Calculated properties

| Formula | Space group | Method | Formation energy per atom [eV/atom] |
|---|---|---|---|
| CsNaMoCl6 | P312 | MACE-MPA-0 (machine-learned potential) | -1.49 |